First-principles data

RPBE gives the CaNbN2 (10-14) surface in R-3m, No. 166 (remark: on (10−14), N next to Ca, H to Ca and N) an E_a(NH3(g) dissociative adsorption, RPBE) of 0.15 eV, a ΔE‡(NH3* dissociation, RPBE) of 0.53 eV and a NH3 dissociation TS energy (RPBE) of 0.151 eV.